Computed values

r²SCAN with spin–orbit coupling run on CaCu2F11 in I4/mcm, tetragonal finished: m_L(Cu) with spins along the c direction = 0.032 Bohr magnetons, m_orb(Cu) for M ∥ a = 0.018 Bohr magnetons
r²SCAN with spin–orbit coupling run on CoPd5Cu4 in P4/mmm, tetragonal finished: m_orb(Co) for M ∥ a = 0.090 Bohr magnetons
r²SCAN with spin–orbit coupling run on V2Co2Zn in P4/mbm, tetragonal finished: m_L(V) with spins along the c direction = 0.004 Bohr magnetons, m_orb(V) for M ∥ a = 0.001 Bohr magnetons
r²SCAN with spin–orbit coupling run on MoFeCoNi in I-4m2 finished: m_L(Fe) with spins along the c direction = 0.052 Bohr magnetons, m_L(Co) with spins along the c direction = 0.042 Bohr magnetons, m_L(Ni) with spins along the c direction = 0.014 Bohr magnetons
r²SCAN with spin–orbit coupling run on Ni4PdPt in C2/m finished: Pt orbital magnetic moment (spin quantization axis along b) = 0.107 Bohr magnetons
r²SCAN with spin–orbit coupling run on LaCo3Zn2 in P6/mmm, hexagonal finished: m_L(Co) with spins along the c direction = 0.082 Bohr magnetons, m_orb(Co) for M ∥ a = 0.079 Bohr magnetons
r²SCAN with spin–orbit coupling run on Fe3Al in Pm-3n finished: m_orb(Fe) for M ∥ a = 0.051 Bohr magnetons, m_orb(Al) for M ∥ a = 0.006 Bohr magnetons
r²SCAN with spin–orbit coupling run on YNi6Pd6 in Immm finished: m_L(Y) with spins along the c direction = -0.001 Bohr magnetons
r²SCAN with spin–orbit coupling run on Hf2CrIr in P4/mmm, tetragonal finished: m_L(Cr) with spins along the c direction = -0.038 Bohr magnetons, m_orb(Cr) for M ∥ a = -0.046 Bohr magnetons, m_orb(Ir) for M ∥ a = 0.011 Bohr magnetons
r²SCAN with spin–orbit coupling run on VCrNiPt in Pmmm, orthorhombic finished: m_orb(V) for M ∥ a = 0.005 Bohr magnetons, m_orb(Cr) for M ∥ a = 0.035 Bohr magnetons, m_orb(Pt) for M ∥ a = -0.006 Bohr magnetons, m_L(V) with spins along the c direction = -0.009 Bohr magnetons
r²SCAN with spin–orbit coupling run on Y4Mg3Fe in P4/mmm finished: m_L(Fe) with spins along the c direction = 0.056 Bohr magnetons, m_orb(Fe) for M ∥ a = 0.059 Bohr magnetons
r²SCAN with spin–orbit coupling run on ScCrPt4Ga2 in P4/mmm, tetragonal finished: m_orb(Pt) for M ∥ a = -0.005 Bohr magnetons